First-principles data

CsTcF6 in R-3m; r²SCAN; Vzz(Cs) 4.00 ×10²¹ V/m²; EFG asymmetry (Cs) 0.08; abs(CQ) for Cs 0.332 MHz; highest ν_NQR(Cs) 0.071 MHz; Vzz(Tc) 19.3 ×10²¹ V/m²; EFG asymmetry (Tc) 0.27
Y5Cu2In in I4/mcm; r²SCAN; Vzz(Cu) -3.31 ×10²¹ V/m²; EFG asymmetry (Cu) 0.84; abs(CQ) for Cu 17.6 MHz; highest ν_NQR(Cu) 9.77 MHz; Vzz(In) -4.87 ×10²¹ V/m²; EFG asymmetry (In) 0.00
Sr2Ag3AuSn4 in P-4m2; r²SCAN; Vzz(Sr) 1.57 ×10²¹ V/m²; EFG asymmetry (Sr) 0.08; abs(CQ) for Sr 11.6 MHz; highest ν_NQR(Sr) 1.93 MHz
CuTaO3F in P-1; r2SCAN+U; Vzz(Cu) -14.3 ×10²¹ V/m²; EFG asymmetry (Cu) 0.10; abs(CQ) for Cu 76.1 MHz; highest ν_NQR(Cu) 38.1 MHz; Vzz(Ta) 13.9 ×10²¹ V/m²; EFG asymmetry (Ta) 0.32
Nb4CuC2S in P-6m2; r²SCAN; Vzz(Cu) -5.05 ×10²¹ V/m²; EFG asymmetry (Cu) 0.00; abs(CQ) for Cu 26.8 MHz; highest ν_NQR(Cu) 13.4 MHz; Vzz(C) 0.24 ×10²¹ V/m²; EFG asymmetry (C) 0.00
Ca2Au3Al2 in Cmcm; r²SCAN; Vzz(Al) 1.22 ×10²¹ V/m²; EFG asymmetry (Al) 0.40; abs(CQ) for Al 4.32 MHz; highest ν_NQR(Al) 1.26 MHz
TbCo3B2 in P6/mmm; r²SCAN; Vzz(Co) 3.86 ×10²¹ V/m²; EFG asymmetry (Co) 0.85; abs(CQ) for Co 39.2 MHz; highest ν_NQR(Co) 7.76 MHz; Vzz(B) -0.20 ×10²¹ V/m²; EFG asymmetry (B) 0.14
InGaIrO6 in P-31c; r²SCAN; Vzz(In) -0.82 ×10²¹ V/m²; EFG asymmetry (In) 0.72; abs(CQ) for In 15.3 MHz; highest ν_NQR(In) 2.45 MHz; Vzz(Ga) 1.72 ×10²¹ V/m²; EFG asymmetry (Ga) 0.06